Computed values

## SnSi<sub>2</sub>O<sub>6</sub> [#21]
SG4 results
volume of the conventional unit cell (18 atoms): 293.2 Å³

## Ca<sub>3</sub>LaFe<sub>4</sub>C<sub>4</sub> [#107]
HISS results
volume of the conventional unit cell: 392.8 Å³
number of atoms in the cell: 24
volume per atom: 16.37 Å³

## SrLuTcH<sub>6</sub> [#216]
r2SCAN results
volume of the conventional unit cell: 379.4 Å³
number of formula units Z: 4

## GeZrSSe<sub>3</sub> [#1]
rev-vdW-DF2 results
volume of the conventional unit cell (Z = 1): 146.6 Å³

## CdHgS<sub>2</sub> [#115]
PBE results
volume of the conventional unit cell: 105.8 Å³
number of formula units Z: 1
volume per atom: 26.46 Å³

## Hg<sub>4</sub>Si<sub>3</sub>GeS<sub>4</sub> [#8]
PBEsol results
volume of the conventional unit cell: 503.2 Å³
number of formula units Z: 2
volume per atom: 20.97 Å³

## CaLaRhPd [#5]
r2SCAN results
volume of the conventional unit cell (8 atoms): 187.4 Å³

## Sc<sub>3</sub>AuGa<sub>3</sub>Si<sub>2</sub> [#189]
PBEsol results
volume of the conventional unit cell (9 atoms): 153.3 Å³

## 2H-WSSe
PBE+D3(BJ) results
volume of the conventional unit cell: 111.4 Å³
number of formula units Z: 2

## Ti<sub>4</sub>Al<sub>2</sub>ON [#164]
r2SCAN results
volume of the conventional unit cell: 103.6 Å³
number of atoms in the cell: 8

## Sc<sub>2</sub>NiPd [#123]
rMS-RPBEl results
volume of the conventional unit cell: 68.25 Å³
number of formula units Z: 1

## NbV<sub>6</sub>W<sub>2</sub> [#2]
r2SCAN results
volume of the conventional unit cell: 131.0 Å³
number of atoms in the cell: 9

## Cs<sub>2</sub>VO<sub>2</sub>(AsO<sub>4</sub>) [#11]
r2SCAN results
volume of the conventional unit cell: 388.6 Å³
number of formula units Z: 2

## HfZrAu<sub>2</sub> [#47]
HSE06 results
volume of the conventional unit cell: 77.71 Å³
number of formula units Z: 1

## Al<sub>2</sub>SbP [#122]
r2SCAN+rVV10 results
volume of the conventional unit cell (16 atoms): 390.1 Å³

## CaPt5Sb [R-3m]
r2SCAN results
volume of the conventional unit cell (hexagonal axes): 767.3 Å³
number of formula units Z: 6
volume per atom: 18.27 Å³

## La<sub>2</sub>STeH<sub>2</sub> [#164]
r2SCAN results
volume of the conventional unit cell (Z = 1): 122.7 Å³
volume per atom: 20.45 Å³

## Mg<sub>2</sub>ZnCu<sub>3</sub> [#166]
PBE results
volume of the conventional unit cell (hexagonal axes): 272.9 Å³
number of formula units Z: 3

## Hf<sub>2</sub>ZrTiN<sub>4</sub> [#65]
r2SCAN results
volume of the conventional unit cell: 178.8 Å³
number of formula units Z: 2
volume per atom: 11.18 Å³

## HgGa<sub>4</sub>As<sub>4</sub>S [#8]
r2SCAN results
volume of the conventional unit cell (20 atoms): 466.4 Å³

## CrTaNb<sub>2</sub>N<sub>4</sub> [#166]
MACE-MPA-0 (machine-learned potential) results
volume of the conventional unit cell (hexagonal axes, Z = 3): 248.1 Å³

## Fe7Co5MnNi [P4mm]
PBEsol results
volume of the conventional unit cell: 153.2 Å³
number of formula units Z: 1

## CdGaSbS [#160]
PET-MAD-S 1.6 (machine-learned potential) results
volume of the conventional unit cell (hexagonal axes): 326.0 Å³
number of atoms in the cell: 12

## Cs15Mn2O3 [P-6]
r2SCAN results
volume of the conventional unit cell (Z = 1): 2005 Å³

## BaHfSe<sub>3</sub> [#63]
r2SCAN+rVV10 results
volume of the conventional unit cell (Z = 4): 539.8 Å³

## NiOsSe<sub>4</sub> [#14]
r2SCAN results
volume of the conventional unit cell: 216.8 Å³
number of atoms in the cell: 12

## SiGe [#156]
PBEsol results
volume of the conventional unit cell (6 atoms): 128.8 Å³
volume per atom: 21.46 Å³

## Sr<sub>5</sub>Au<sub>2</sub>O<sub>8</sub> [#139]
r2SCAN results
volume of the conventional unit cell: 483.0 Å³
number of atoms in the cell: 30

## wurtzite CdS [P63mc]
r2SCAN+rVV10 results
volume of the conventional unit cell (4 atoms): 100.6 Å³

## NaZnAs [#29]
r2SCAN results
volume of the conventional unit cell: 272.5 Å³
number of atoms in the cell: 12

## HfPd<sub>2</sub>Cu [#123]
r2SCAN results
volume of the conventional unit cell: 61.64 Å³
number of formula units Z: 1
volume per atom: 15.41 Å³

## Ag<sub>2</sub>Cu<sub>3</sub>NiSn<sub>2</sub> [#6]
PBEsol results
volume of the conventional unit cell: 120.7 Å³
number of formula units Z: 1